beta-Y2Si2O7 (#12), interstitial Se / the study of a defect (r2SCAN, against HSE06's band edges) / ΔEf of the defect at midgap under optimal growth conditions for its formation 4.24 eV / interstitial E_f at EF = Eg/2 (elemental chemical potential) 4.24 eV
orthorhombic LaGaO3 (Pnma), interstitial Ag / the study of a defect (r2SCAN, against HSE06's band edges) / ΔEf of the defect at midgap under optimal growth conditions for its formation 6.61 eV / interstitial E_f at EF = Eg/2 (elemental chemical potential) 6.61 eV
Li3MgSiN3 (Pbca), C on N's site / the study of a defect (r2SCAN, against HSE06's band edges) / ΔEf of the defect at midgap under optimal growth conditions for its formation 1.24 eV
sillenite Bi12SiO20, Mg replacing Bi / the study of a defect (r2SCAN, against HSE06's band edges) / ΔEf of the defect at midgap under optimal growth conditions for its formation 1.10 eV
GaTeCl (#58), Sb replacing Te / the study of a defect (r2SCAN+rVV10, against HSE06's band edges) / ΔEf of the defect at midgap under optimal growth conditions for its formation 0.45 eV
monoclinic GeP, interstitial C / the study of a defect (r2SCAN+rVV10, against HSE06's band edges) / ΔEf of the defect at midgap under optimal growth conditions for its formation 3.11 eV / interstitial E_f at EF = Eg/2 (elemental chemical potential) 3.11 eV
MgBeTe2 (#33), Sb replacing Te / the study of a defect (r2SCAN+rVV10, against HSE06's band edges) / ΔEf of the defect at midgap under optimal growth conditions for its formation 0.60 eV
Bi4Te3Se3 (#160), interstitial Fe / the study of a defect (r2SCAN+rVV10, against HSE06's band edges) / ΔEf of the defect at midgap under optimal growth conditions for its formation 0.58 eV / interstitial E_f at EF = Eg/2 (elemental chemical potential) 0.55 eV
MgSnAsP (#24), interstitial Ar / the study of a defect (r2SCAN+rVV10, against HSE06's band edges) / ΔEf of the defect at midgap under optimal growth conditions for its formation 3.13 eV / interstitial E_f at EF = Eg/2 (elemental chemical potential) 3.13 eV
layered LiNbO2, N replacing O / the study of a defect (r2SCAN, against HSE06's band edges) / ΔEf of the defect at midgap under optimal growth conditions for its formation -0.05 eV
Cd4ZnS5 (#160), Ge replacing S / the study of a defect (r2SCAN, against HSE06's band edges) / ΔEf of the defect at midgap under optimal growth conditions for its formation 2.23 eV
Zn2Si2SbAs3 (#5), Ag replacing Zn / the study of a defect (r2SCAN, against HSE06's band edges) / ΔEf of the defect at midgap under optimal growth conditions for its formation 0.77 eV / mid-gap defect formation energy minimised over sites and allowed chemical potentials 0.77 eV
HgBe7Te8 (P3m1), interstitial H / the study of a defect (r2SCAN+rVV10, against HSE06's band edges) / ΔEf of the defect at midgap under optimal growth conditions for its formation 1.53 eV
Hg3ZnS4 (#215), interstitial K / the study of a defect (r2SCAN+rVV10, against HSE06's band edges) / ΔEf of the defect at midgap under optimal growth conditions for its formation 1.09 eV / interstitial E_f at EF = Eg/2 (elemental chemical potential) -1.09 eV
Li2CdSiS4 (#113), Ag replacing Cd / the study of a defect (r2SCAN, against HSE06's band edges, with one trapped carrier's self-interaction removed) / ΔEf of the defect at midgap under optimal growth conditions for its formation -0.22 eV